r²SCAN with HSE06 band edges predicts that a nitrogen-on-oxygen substitution in monoclinic Ba2BiTaO6 (8j site at (0.03, 0.27, 0.31), most favorable growth conditions for the defect) (remark: The perfect crystal gains by a distortion that a defect or a carrier set off in another calculation, so it is probably unstable at 0 K, and these numbers are for the undistorted form) has a formation energy (charge -1, Fermi level at VBM) of 4.18 eV.

r²SCAN+rVV10 with HSE06 band edges gives the hydrogen interstitial in MgHgSe2 (P3m1, no. 156) (optimal growth conditions for forming the defect) a formation energy (charge +1, Fermi level at VBM) of 0.57 eV, a formation energy (charge 0, Fermi level at VBM) of 1.71 eV and a formation energy (charge -1, Fermi level at VBM) of 3.06 eV.

r²SCAN with HSE06 band edges predicts that an oxygen vacancy in Sr2Pt(OH)8 (P2_1/c, no. 14) (site 4e, (x, y, z) = (0.44, 0.73, 0.47), μ limit with the lowest defect E_form) (remark: further charges may be stable) has a formation energy (charge 0, Fermi level at VBM) of 2.55 eV.

r²SCAN+rVV10 with HSE06 band edges gives copper on the mercury site in stannite Cu2HgSnTe4 (optimal growth conditions for forming the defect) a formation energy (charge 0, Fermi level at VBM) of 0.37 eV and a formation energy (charge -1, Fermi level at VBM) of 0.39 eV.

r²SCAN with HSE06 band edges gives a lanthanum-on-strontium substitution in Sr5Ge2N6 (C2/c, no. 15) (Wyckoff position 8f (0.16, 0.41, 0.72), chemical potentials set by the host's decomposition products) a formation energy (charge +1, Fermi level at VBM) of -1.27 eV and a formation energy (charge 0, Fermi level at VBM) of 1.23 eV.

r²SCAN with HSE06 band edges gives an aluminum-on-magnesium substitution in Mg6Se5S (C2/m, no. 12) (4i, frac. coords. 0.26 0 0.75, growth conditions minimizing the defect's E_form) a formation energy (charge +1, Fermi level at VBM) of -1.32 eV, a formation energy (charge 0, Fermi level at VBM) of 1.31 eV and a formation energy (charge -1, Fermi level at VBM) of 4.04 eV.

r²SCAN with HSE06 band edges predicts that a phosphorus-on-silicon substitution in orthorhombic magnesium silicon nitride (Pna2_1, no. 33) (optimal growth conditions for forming the defect) has a formation energy (charge +1, Fermi level at VBM) of -2.63 eV and a formation energy (charge -1, Fermi level at VBM) of 7.34 eV.

r²SCAN with HSE06 band edges gives a magnesium-on-aluminum substitution in CuZn2AlS4 (I-42m, no. 121) (optimal growth conditions for forming the defect) (remark: further charges may be stable) a formation energy (charge 0, Fermi level at VBM) of 1.05 eV and a formation energy (charge -1, Fermi level at VBM) of 1.57 eV.